Simulation summary

Formula & Symmetry & Method & Electron effective mass [electron masses] \\
\hline
MgFe$_{11}$O$_{18}$ & P1, triclinic & r2SCAN+U & 6.00 \\